Simulation summary

Formula & Symmetry & Method & Formation enthalpy [eV/atom] \\
\hline
triclinic C7H8AgN3O4 & P-1 & r2SCAN+rVV10 & -0.14 \\
Ti2FeCo & P4/mmm & DFT-PBEsol & -0.45 \\
CaPdO$_3$ & R$\bar{3}$ & DFT (r2SCAN) & -1.62 \\
KZnP & P$\bar{6}$m2 & optB88-vdW & -0.60 \\